DFT results

Calculations on Ba5Bi3 (P63/mcm) with r2SCAN+rVV10 yield a unit cell volume (16 atoms) of 707.4 Å³ and a volume per atom of 44.21 Å³. Calculations on Fe2P (P4/nmm) with DFT (PBE) yield a unit cell volume of 67.68 Å³ and a number of formula units Z of 2.